* Zr3Pd7 (space group C2/m): r²SCAN atomic volume 16.6 A^3/atom
* tetragonal perovskite O3SnTi: r²SCAN+U calculated direct gap E_g^dir 2.52 eV
* CIr (space group P63/mmc, #194): r²SCAN lowest optical-branch frequency at the BZ center (negative for an imaginary mode) -943.3 cm⁻¹
* CoGe2NiSi2 (space group R-3m, #166): LDA mean density of states in a window of roughly ±0.2 eV centred on E_F 0.213 states/eV per atom